Computed values

crystal & space group & system & functional & result \\
\hline
Zn9Au2Sr3 & Immm, #71 & - & r²SCAN & energy above the convex hull 78 meV/atom; E_coh 2.14 eV/atom; D(E_F) 0.34 per eV per atom; unrenormalised electronic heat capacity coefficient 11.2 mJ/(mol K²); calculated density 7.38 g/cm³; SOC-corrected formation energy -0.330 eV/atom \\
PtRu & P4/nmm, #129 & (110) slab, 3.8 Å slab & PBEsol+DMFT & Sommerfeld coefficient 8.732 mJ/(mol K²) \\
In3Co4Ru & P4/mmm, #123 & - & PBEsol+DMFT & Sommerfeld coefficient 70.712 mJ/(mol K²) \\
AuK2P & Cmcm, #63 & - & r2SCAN+rVV10 & constant-volume heat capacity (Cv, 50 K) 46.4 J/(mol K); constant-volume heat capacity (Cv, 100 K) 74.0 J/(mol K); constant-volume heat capacity (Cv, 200 K) 90.8 J/(mol K); constant-volume heat capacity (Cv, 298 K) 95.6 J/(mol K); constant-volume heat capacity (Cv, 600 K) 98.8 J/(mol K); constant-volume heat capacity (Cv, 1000 K) 99.2 J/(mol K) \\
La2CoNi3As4 & P-4m2 & - & r²SCAN & E_coh 4.70 eV/atom; D(E_F) 0.26 per eV per atom; unrenormalised electronic heat capacity coefficient 6.1 mJ/(mol K²); calculated density 7.90 g/cm³ \\
Al3Fe4Mn & P4/mmm, #123 & - & PBEsol+DMFT & Sommerfeld coefficient 68.560 mJ/(mol K²) \\
Co5Cu2 & C2/m & - & PBEsol+DMFT & Sommerfeld coefficient 104.23 mJ/(mol K²) \\
Pd3Ni & P6_3/mmc, #194 & - & r²SCAN & energy above the convex hull 58 meV/atom; E_coh 4.20 eV/atom; D(E_F) 0.83 per eV per atom; unrenormalised electronic heat capacity coefficient 7.84 mJ/(mol K²); calculated density 11.06 g/cm³ \\